DFT results

Tc$_{2}$O$_{5}$F$_{4}$ in P2$_{1}$/c / r²SCAN+rVV10 / energy above the convex hull 6 meV atom⁻¹ / energy of cohesion 4.60 eV/atom / density 3.84 g/cm³
P6322 BaAl2O4(0001) on R-3m Sb2Te3(0001) / r²SCAN+rVV10 / work of separation (WoS) 0.43 J m⁻² / minimum distance across the interface d$_{min}$ 2.93 angstrom / interfacial dipole energy 0.29 eV
Fe7SnN2 in P4/mmm / DFT (r2SCAN) / Fermi-level DOS including spin-orbit effects 0.46 per eV per atom
Lu$_{2}$SiI$_{2}$ in R$\bar{3}$m / r²SCAN+D4 / formation energy from the elements -1.24 eV/atom
Pb$_{2}$HgSnSe$_{4}$ in P2/m / PET-OMAD-S (machine-learned potential) / lowest q = 0 optical phonon frequency ν$_{opt}$ (minus sign if imaginary) 27.27 cm-1
Ag$_{6}$TeS$_{6}$ in R$\bar{3}$m / TASK / N(E) within ~0.4 eV of E$_{F}$ 0.316 states/eV per atom
farringtonite Mg3(PO4)2 in P21/c, (001) surface, ending in half a plane of Mg over O, from the bulk band edges / hybrid DFT (HSE06) / surface ionization energy 7.79 eV
Bi7Sb3 in R3m / r²SCAN+rVV10 / stiffness coefficient c$_{11}$ 84.8 GPa / stiffness coefficient c$_{12}$ 26.4 GPa / stiffness coefficient c$_{13}$ 24.5 GPa / stiffness coefficient c$_{33}$ 35.4 GPa / stiffness coefficient c$_{44}$ 18.9 GPa / stiffness coefficient c$_{14}$ 13.0 GPa
RbNb(AsO4)2 in C2/m / DFT (r2SCAN) / energy above the convex hull 0.0 meV atom⁻¹ / energy of cohesion 4.90 eV/atom / density 3.75 g/cm³
Mn5Sb(PO4)6 in P1 / r²SCAN+U / energy above the convex hull 39 meV atom⁻¹ / density 3.58 g/cm³ / SOC-corrected formation energy -2.279 eV/atom
Rh$_{6}$CuZn in C2/m / DFT (r2SCAN) / stiffness coefficient c$_{46}$ 1.8 GPa
MgCdSe$_{2}$ in R3m, evaluated at temperature T = 300 K / r²SCAN+rVV10 / 50% thermal conductivity accumulation frequency 37 cm-1 / 90% thermal conductivity accumulation frequency 90 cm-1
NaAgZn2F6 in P4/mmm / DFT (r2SCAN) / m$_{e}$* 0.54 m_e
In$_{2}$Ga$_{4}$As$_{3}$Sb$_{3}$ in P3m1 / DFT (r2SCAN) (remark: without LO-TO splitting) / highest-frequency Γ mode without LO–TO splitting 254 cm-1
MnV$_{2}$O$_{5}$ in Cmcm / hybrid DFT (HSE06) / theoretical direct gap E$_{g}$^dir 2.12 eV
P-4m2 Ga2AsP(100) [zincblende (110)] on P-3m1 BaMg2As2(0001) / r²SCAN+rVV10 / work of separation (WoS) 0.89 J m⁻² / minimum distance across the interface d$_{min}$ 2.45 angstrom / interfacial dipole energy 1.40 eV
AgZrO(PO$_{4}$) in C2/c / DFT (r2SCAN) / energy above the convex hull 39 meV atom⁻¹ / energy of cohesion 5.79 eV/atom / density 4.84 g/cm³
Ti$_{4}$TaZn$_{5}$ in P4/mmm / DFT (r2SCAN) / formation energy from the elements -0.22 eV/atom
Sr$_{4}$GeSe$_{5}$ in I4 / DFT (r2SCAN) / powder d$_{eff}$ 12.6 pm/V / largest nonlinear optical coefficient d with fundamental and second harmonic polarised in the same direction 20.5 pm/V / Miller's rule coefficient Δ 0.116 pm/V
Ba$_{2}$ZnPN in P2$_{1}$/m / r²SCAN+rVV10 / m$_{e}$* 0.74 m_e
Sr$_{4}$Pb$_{3}$SnTe$_{8}$ in R$\bar{3}$m / r²SCAN+rVV10 / tellurium 5s occupation number per atom 1.8 / DOS-weighted average of E − E$_{VBM}$ over occupied Te 5s states -10.43 eV / tellurium 5p occupation number per atom 4.9 / DOS-weighted average of E − E$_{VBM}$ over occupied Te 5p states -1.76 eV
cation-ordered wurtzite Zn$_{3}$WN$_{4}$, point defect Ce$_\text{Zn}$, at (0, 0.17, 0), Wyckoff 2a / hybrid DFT (HSE06) / (2+/+) defect level above the top of the valence band 1.06 eV / (2+/+) defect level below the bottom of the conduction band 2.79 eV / (+/0) defect level above the top of the valence band 3.37 eV / (+/0) defect level below the bottom of the conduction band 0.47 eV / (0/-) defect level above the top of the valence band 3.73 eV / (0/-) defect level below the bottom of the conduction band 0.12 eV
YSc2In3Se6 in P63/mcm, (0001) surface / r²SCAN+rVV10 (remark: may be polar) / surface energy per unit area 0.65 J m⁻²
Y$_{6}$ZnTe$_{3}$S$_{2}$ in C2/m / r²SCAN+rVV10 / density of states at the Fermi level 0.36 per eV per atom